Simulation summary

monoclinic Ca2ScAlO5 (Cc) was studied in r2SCAN, where its compression modulus equals 128 GPa. cubic In4SbP3 (P-43m) was studied in PBEsol, where its compression modulus equals 58 GPa. Within r2SCAN, Pd4Au3Zn3Sn2 (P-3m1) (no spin) is found to have a compression modulus of 138 GPa. Within PBE, monoclinic Li5AlS4 (P21/m) is found to have a compression modulus of 34 GPa. cubic LuIn3 (Pm-3m) was studied in CHGNet 0.3.0 (machine-learned potential), where its compression modulus equals 58 GPa. Within r2SCAN, orthorhombic Yb2InSn2 (Cmmm) is found to have a compression modulus of 51 GPa. Within PBEsol, full-Heusler LiIrGa2 is found to have a compression modulus of 140 GPa. HfNb2CN2 (P-3m1) was studied in r2SCAN, where its compression modulus equals 278 GPa. triclinic Tl4Ge2Te5 (P-1) was studied in r2SCAN+rVV10, where its compression modulus equals 22 GPa. Within r2SCAN, tetragonal Zr3CN2 (I4/mmm) is found to have a compression modulus of 252 GPa. cubic Ca3SbCl3 (Pm-3m) was studied in PET-MAD-S 1.6 (machine-learned potential), where its compression modulus equals 34 GPa. Within PBEsol, tetragonal SrAg2Si2 (I4/mmm) is found to have a compression modulus of 84 GPa.